formula; symmetry; theory; result; expt.
La3Ge2S8I; C2/c; r2SCAN+rVV10; "E_hull 0.0 meV/atom; cohesive energy 4.97 eV per atom; volumetric mass density 4.46 g/cc; energy of formation including the spin-orbit interaction -1.620 eV per atom"; La3Ge2S8I (monoclinic): density = 4.467 g/cm³ (from X-ray cell)
SnSe; R3m; r2SCAN+rVV10; "E_hull 40 meV/atom; cohesive energy 3.52 eV per atom; volumetric mass density 6.07 g/cc; energy of formation including the spin-orbit interaction -0.429 eV per atom"; SnSe (Pnma): cohesive energy = 619 kJ/mol, or 3.21 eV per atom (heats of formation), density = 6.179 g/cm³ (273 K), formation enthalpy = -88.7 kJ/mol (298.15 K)
Mn3OCl5; P-1; r2SCAN+U+rVV10; "E_hull 116 meV/atom; volumetric mass density 3.19 g/cc"; -
C11H12ClN; P21; r2SCAN+rVV10; "E_hull 131 meV/atom; cohesive energy 4.90 eV per atom; volumetric mass density 1.36 g/cc"; -